Computed values

Al2SiTe (space group I-42d)
functional: r2SCAN+rVV10
electron mass (in the ab plane): 0.34 m_e
electron mass (along c): 0.66 m_e

CsAgBe2F6 (space group C2/c)
functional: DFT-r2SCAN
electron mass (normal to the ab plane): 0.68 m_e
electron mass (along b): 0.84 m_e
electron mass (along a): 0.98 m_e

LiSb(BO3)2 (space group P2_1/c)
functional: DFT-r2SCAN
electron mass (at 6° from the normal to the bc plane): 0.90 m_e
electron mass (along b): 1.2 m_e
electron mass (at 6° from c): 2.7 m_e

Cs3AuF2 (space group Pmc2_1)
functional: r2SCAN+rVV10
electron mass (along a): 0.24 m_e
electron mass (along c): 0.92 m_e
electron mass (along b): 18 m_e

Ba5Sb2 (space group C2/c)
functional: r2SCAN+rVV10
electron mass (at 2° from a): 1.1 m_e
electron mass (at 2° from the normal to the ab plane): 1.8 m_e
electron mass (along b): 2.0 m_e

Co5RhO8 (space group R-3m)
functional: r2SCAN+U
electron mass (in the ab plane): 0.99 m_e
electron mass (along c): 1.1 m_e

MnB2O4 (space group C2/c)
functional: r2SCAN+U
electron mass (at 16° from [10−1]): 6.7 m_e
electron mass (at 25° from [101]): 9.5 m_e

Ra3SeO6 (space group R-3)
functional: DFT-r2SCAN
electron mass (in the ab plane): 0.38 m_e
electron mass (along c): 0.40 m_e

Cs2CdH2Br6 (space group C2/m)
functional: r2SCAN+rVV10
electron mass (along b): 0.32 m_e
electron mass (at 12° from c): 0.43 m_e
electron mass (at 12° from the normal to the bc plane): 0.49 m_e

Ac4NiAl3O12 (space group I4/mmm)
functional: r2SCAN+U
electron mass (in the ab plane): 4.4 m_e

CsNaFe2Br8 (space group P-1)
functional: r2SCAN+U+rVV10
electron mass (at 6° from a): 37 m_e

Na2BaPuBr8 (space group P2/m)
functional: r2SCAN+rVV10
electron mass (at 13° from the normal to the bc plane): 8.5 m_e